At the DFT (r2SCAN) level, Ca2Cu4Ga3Ge in P-4m2 shows an abs(CQ) for Ge of 37.4 MHz and a highest ν_NQR(Ge) of 6.24 MHz.